{"formula": "YPtCu₄", "sg": "F4̄3m", "xc": "DFT-r2SCAN", "closest Cu–Cu contact distance [Å]": 2.46, "dNN(Pt–Cu) [Å]": 2.90, "dNN(Y–Cu) [Å]": 2.90}
{"formula": "LuSb₂O₄Cl", "sg": "P4/mmm", "xc": "DFT-r2SCAN", "dNN(Sb–O) [Å]": 2.15, "dNN(Lu–O) [Å]": 2.32, "dNN(Sb–Cl) [Å]": 3.29}
{"formula": "Rh₂Pt₆Zn", "sg": "P4₂/mnm", "xc": "DFT-r2SCAN", "dNN(Rh–Pt) [Å]": 2.70, "dNN(Pt–Zn) [Å]": 2.71}
{"formula": "CsVIO₆", "sg": "P312", "xc": "DFT-r2SCAN", "dNN(I–O) [Å]": 1.90, "dNN(V–O) [Å]": 1.93, "dNN(Cs–O) [Å]": 3.08}
{"formula": "TaCo₉Al₂", "sg": "P4/mmm", "xc": "DFT-r2SCAN", "dNN(Co–Al) [Å]": 2.45, "closest Co–Co contact distance [Å]": 2.45, "dNN(Ta–Co) [Å]": 2.54}
{"formula": "SrPd₃As₂", "sg": "C2/m", "xc": "DFT-r2SCAN", "dNN(Pd–As) [Å]": 2.43, "dNN(Sr–As) [Å]": 3.12, "dNN(Sr–Pd) [Å]": 3.15}
{"formula": "TiSn₉O₂₀", "sg": "C2/m", "xc": "DFT-r2SCAN", "dNN(Ti–O) [Å]": 1.97, "dNN(Sn–O) [Å]": 2.05}
{"formula": "KLiCd3O4", "sg": "Cm", "xc": "DFT-r2SCAN", "dNN(Li–O) [Å]": 1.96, "dNN(Cd–O) [Å]": 2.14, "dNN(K–O) [Å]": 2.78}
{"formula": "Tl2MnTi2Se6", "sg": "C2/m", "xc": "r2SCAN+rVV10", "dNN(Ti–Se) [Å]": 2.57, "dNN(Mn–Se) [Å]": 2.65, "dNN(Tl–Se) [Å]": 3.19}
{"formula": "ZnIn₂CrF₆", "sg": "I4/mmm", "xc": "r2SCAN+U", "dNN(Zn–F) [Å]": 1.98, "dNN(Cr–F) [Å]": 1.99, "dNN(In–F) [Å]": 2.89}
{"formula": "Cu₂SnI₄", "sg": "C2/m", "xc": "r2SCAN+rVV10", "dNN(Cu–I) [Å]": 2.53, "dNN(Sn–I) [Å]": 3.16}
{"formula": "TiF", "sg": "P3m1", "xc": "r2SCAN+U+rVV10", "dNN(Ti–F) [Å]": 2.10}
{"formula": "AgZn₂Al", "sg": "R3m", "xc": "DFT-r2SCAN", "closest Zn–Zn contact distance [Å]": 2.66, "dNN(Zn–Al) [Å]": 2.72, "dNN(Ag–Zn) [Å]": 2.76}
{"formula": "SrGe₂O₅", "sg": "Cmce", "xc": "DFT-r2SCAN", "dNN(Ge–O) [Å]": 1.73, "dNN(Sr–O) [Å]": 2.67}
{"formula": "RbK₂CuF₆", "sg": "P2₁/c", "xc": "DFT-r2SCAN", "dNN(Cu–F) [Å]": 1.89, "dNN(K–F) [Å]": 2.62, "dNN(Rb–F) [Å]": 2.66}
{"formula": "Ba₂Ca₂P₂S", "sg": "I4/mmm", "xc": "r2SCAN+rVV10", "dNN(Ca–S) [Å]": 2.53, "dNN(Ba–S) [Å]": 3.06, "dNN(Ba–P) [Å]": 3.25}